Calculated properties

H-phase Ti2AlC, substitutional Cl impurity at the C site (Cl_C), 1 in every 8 substituted; SOGGA; N(E) within ~0.4 eV of E_F 0.454 states/eV per atom